Compound, Space group, Method, Result
NaGeSbO5, C2/c, DFT-r2SCAN, heavier-carrier mean m* 3.20 m₀; ratio of the larger to the smaller of the average electron and hole effective masses 8.32
HgZn3Se4, Pmm2, r²SCAN+rVV10, heavier-carrier mean m* 0.57 m₀